First-principles data

Calculations on rhombohedral Cd3Hg3MgTe7 (R3m, No. 160) with PET-OMat-S (machine-learned potential) yield a unit-cell volume (hexagonal axes, Z = 3) of 1527 Å³ and a volume per atom of 36.35 Å³.

Calculations on trigonal AlGaSb2 (P3m1, No. 156) with PBEsol yield a unit cell volume of 115.8 Å³ and a number of formula units Z of 1.

Calculations on K4Br3Cl (Imm2) with MS0 yield a unit cell volume of 697.2 Å³, a number of atoms in the cell of 16 and a volume per atom of 43.58 Å³.

Calculations on cubic BaZn (Pm-3m, No. 221) with rSCAN yield a unit cell volume (Z = 1) of 68.54 Å³.

With PET-MAD-S 1.6 (machine-learned potential), we obtain for trigonal MgSe2Zn (P3m1, No. 156) a volume of the conventional unit cell (4 atoms) of 98.20 Å³ and a volume per atom of 24.55 Å³.

With PET-OMat-S (machine-learned potential), we obtain for tetragonal Ag2Cu4Ni (I4mm, No. 107) a cell volume (14 atoms) of 186.8 Å³.

With r2SCAN, we obtain for LuNiGa4 (Cmcm) a unit cell volume (Z = 4) of 391.2 Å³.

With HSE06, we obtain for rhombohedral Cd7Se3Te4 (R3m, No. 160) a volume of the unit cell (hexagonal axes) of 1366 Å³ and a number of atoms in the cell of 42.